Calculated properties

NbCaO4 (P-1) was studied in DFT (r2SCAN), where its mean on site force constant (Ca) equals 121 N/m, its mean on site force constant (Nb) equals 571 N/m and its mean on site force constant (O) equals 232 N/m.
The hydrogen-vacancy pair (H_i–V_O) in bixbyite Y2O3 was studied in hybrid DFT (HSE06) (remark: shallow levels aren't counted), where its highest stable charge equals 3 e and its lowest stable charge equals -2 e.
Within PBE0, HgK2SiTe4 (I-42m) (+1.5% axial strain along [001] at fixed cross-section) is found to have a theoretical band gap of 2.28 eV.
Aluminum on the calcium site (AlCa) in Al14Ca11O32 (C2) (4c site at fractional coordinates (0.13, 0.36, 0.39), growth optimized for forming this defect) was studied in r2SCAN with HSE06 band edges (remark: further charges may be stable), where its formation energy with Fermi level at valence band top (charge +1) equals -2.17 eV and its formation energy with Fermi level at valence band top (charge -1) equals 7.45 eV.
Within DFT (r2SCAN), URb2Cs3O6 (C2/m) is found to have a net spin moment (with spin-orbit coupling) of 0.59 μB per formula unit.
Within DFT (r2SCAN), ordered Hf0.5Zr0.5Rh2Zn (P4/mmm) is found to have a colour CIELAB (L*) of 70, a colour CIELAB (a*) of 20, a colour CIELAB (b*) of -6 and a colour CIELAB (C*) of 20.
ZrTaZn4 (F-43m) was studied in DFT (r2SCAN), where its wavelength (dip in reflectance) equals 430 nm and its reflectance (dip in reflectance) equals 42 %.
Ba5Si6 (Cmmm) was studied in DFT (r2SCAN), where its mean Bader basin volume (Ba) equals 30.2 Å³ and its mean Bader basin volume (Si) equals 29.2 Å³.
Bi2La4AsS (Imma) was studied in r2SCAN+rVV10, where its interband ε2 (3 eV) equals 10 and its interband ε2 (5 eV) equals 8.3.
Within DFT (PBEsol), AgNaBeSiSe4 (I-4) is found to have a volume of 22.5 Å³/atom.
Co3TeO5 (P3_121) was studied in r2SCAN+U+rVV10, where its formation energy equals -1.19 eV/atom.
Within r2SCAN+rVV10, La4YTe7 (Cm) is found to have a theoretical band gap with spin-orbit coupling of 0.00 eV.